Ba₂InS₅Sb (space group Cmc2₁); r²SCAN with spin–orbit coupling; intrinsic thermopower at 900 K with a scattering rate proportional to the density of states: -312 μV K⁻¹
Ag₂I₆O₁₈Ti (space group R3̄); r2SCAN meta-GGA; F_vib(50 K): 60 meV atom⁻¹; F_vib(100 K): 57 meV atom⁻¹; F_vib(200 K): 43 meV atom⁻¹; F_vib(298 K): 21 meV atom⁻¹; F_vib(600 K): -84 meV atom⁻¹; F_vib(1000 K): -278 meV atom⁻¹
CdTc2O8 (space group P-3m1); r²SCAN+rVV10; E_form: -1.5 eV/atom
In₂Sr₃Zn (space group P4/mmm); PET-OMat-S (machine-learned potential); E_form: -0.4 eV/atom
cubic ZnS(110)/cubic BAs(110) interface; r²SCAN+rVV10 with HSE06 band edges; valence band step from the substrate to the film: -1.63 eV; conduction band step from the substrate to the film: 0.0161 eV
a-Se₇₀Ge₁₈Te₁₂; r²SCAN+rVV10 (remark: a learned potential made the glass); mass density (ρ): 4.423 g/cm3; Young's modulus: 15.099 GPa; average coordination number Z: 2.373; bond length (mean): 2.417 Å; formation energy E_f: -0.078 eV/atom
CrZn (space group Fd3̄m); r2SCAN meta-GGA; magnetization M: 0.0 Bohr magnetons per atom
Imma BaAg2(112) on Im-3m Mo(110); r²SCAN+rVV10; interfacial work of separation: 2.26 J m⁻²; shortest nearest-neighbour distance across the interface: 2.72 Å; contact potential across the interface: -1.88 eV